r2SCAN meta-GGA predicts that Zr₆Rh₅Pd intermetallic (Immm, #71) has a ħω_p of 4.89 eV, an rms band velocity at the Fermi level of 4.68 ×10⁵ m/s, a product of resistivity and mean free path of 10.1 ×10⁻¹⁶ Ω m², an ωp,min of 4.23 eV, an ωp,max of 5.87 eV and a ρλ product along the best axis of 7.06 ×10⁻¹⁶ Ω m².

DFT (PBEsol) predicts that the (010) surface of Ag2AsSe3 (Imm2) (6.0 Å film) has a theoretical VBM–CBM gap of 0.0 eV.

r2SCAN meta-GGA gives TaPd₈Al₂ intermetallic (Immm, #71) a D(EF) of 0.32 per eV per atom.

DFT-LDA predicts that Ga2PSb (Pmc21) (on the lattice of Al2PSb) (remark: doubtful: the gap is so narrow that the bands may be crossed or inverted) has a theoretical VBM–CBM gap of 0.0 eV.